Simulation summary

Calculations on Eu2TeBr2 (R-3m) with r2SCAN+rVV10 yield a field gradient Vzz (Br) of -3.32 ×10²¹ V/m², a field gradient's asymmetry (Br) of 0.00, a quadrupole coupling size (Br) of 24.8 MHz and a highest NQR line (Br) of 12.4 MHz.